HgZnSe2 in Cm was studied in Stillinger-Weber (force field), where its cell volume V equals 405.0 Å³ and its number of atoms in the cell equals 16.

Within DFT-r2SCAN, Ba2InPO6 in P4/mmm is found to have a cell volume V of 132.4 Å³, a number of formula units Z of 1 and a volume per atom of 13.24 Å³.

Within DFT-r2SCAN, Y2Cu2Bi in P4/mbm is found to have a cell volume V of 219.6 Å³ and a number of atoms in the cell of 10.

Within DFT-PBEsol, BiTiO3 in R-3c is found to have a cell volume V (hexagonal axes) of 356.7 Å³ and a number of formula units Z of 6.

Within DFT-PBEsol, Ti3WSi8 in Amm2 is found to have a cell volume V (24 atoms) of 340.1 Å³ and a volume per atom of 14.17 Å³.

Within DFT-PBEsol, InGa4As4Sb in R3m is found to have a cell volume V (hexagonal axes) of 749.1 Å³ and a number of atoms in the cell of 30.

Within DFT-PBEsol, As2CrO6 in P-31m is found to have a cell volume V (9 atoms) of 91.36 Å³ and a volume per atom of 10.15 Å³.

YCdPSe in P3m1 was studied in r2SCAN+rVV10, where its cell volume V equals 100.5 Å³ and its number of atoms in the cell equals 4.

HfPdNiAl in P63mc was studied in r2SCAN+rVV10, where its cell volume V (Z = 2) equals 123.3 Å³.

Within DFT-r2SCAN, CaF2-type CoSi2 is found to have a cell volume V (Z = 4) of 150.1 Å³.

Within DFT-PBEsol, alpha-cristobalite SiO2 in P41212 is found to have a cell volume V of 179.2 Å³ and a number of atoms in the cell of 12.

Al8Te3Se3S2 in P3m1 was studied in MACE-MPA-0+D3(BJ) (machine-learned potential), where its cell volume V (16 atoms) equals 416.6 Å³.

Within r2SCAN+rVV10, Bi4GeTe7 in P-3m1 is found to have a cell volume V (Z = 1) of 402.1 Å³.

Within SevenNet-0 (machine-learned potential), TlCdSb in Pnma is found to have a cell volume V of 364.9 Å³, a number of formula units Z of 4 and a volume per atom of 30.41 Å³.

Within rMS-RPBEl, RbAg3Te2 in P-3m1 is found to have a cell volume V of 245.8 Å³, a number of formula units Z of 1 and a volume per atom of 40.97 Å³.

Within GFN1-xTB (tight binding), AlB3P4 in P-43m is found to have a cell volume V (8 atoms) of 114.7 Å³.

Ta4C5 in I4/m was studied in SevenNet-0 (machine-learned potential), where its cell volume V (18 atoms) equals 220.1 Å³ and its volume per atom equals 12.23 Å³.

orthorhombic LaTaO4 was studied in MACE-MPA-0 (machine-learned potential), where its cell volume V (Z = 4) equals 337.7 Å³.

Within DFT-r2SCAN, HfNi14Si in P4/mmm is found to have a cell volume V (16 atoms) of 176.8 Å³.

Within DFT-PBEsol, BaSr3Po4 in Pm-3m is found to have a cell volume V (8 atoms) of 321.5 Å³ and a volume per atom of 40.19 Å³.

Within PET-OMat-S (machine-learned potential), Cd3Mg3S5Se in P3m1 is found to have a cell volume V (12 atoms) of 302.8 Å³ and a volume per atom of 25.23 Å³.

Within DFT-r2SCAN, Ti2MnCo5B2 in P4/mbm is found to have a cell volume V of 209.8 Å³, a number of atoms in the cell of 20 and a volume per atom of 10.49 Å³.

Within DFT-PBEsol, Cd6STe5 in C2/m is found to have a cell volume V (Z = 2) of 613.4 Å³ and a volume per atom of 25.56 Å³.

Within DFT-r2SCAN, Sc2Co3Ni5 in C2/m is found to have a cell volume V of 1518 Å³ and a number of atoms in the cell of 120.